We ran r²SCAN+rVV10 on Y2TeSe (P63/mmc) and found that its absorption of a small sphere in water (400 to 700 nm) is 34 μm²/μm³ and its absorption of a small sphere in water (700 to 1350 nm) is 7.9 μm²/μm³. When Sc3Pd4In2 (P-3m1) is calculated with r2SCAN meta-GGA, the absorption of a small sphere in water (400 to 700 nm) is 20 μm²/μm³ and the absorption of a small sphere in water (700 to 1350 nm) is 6.4 μm²/μm³.